Computed values

According to r²SCAN, TiCu2Ga3 (Cmmm) has an electronic DOS at the Fermi energy of 0.38 per eV per atom.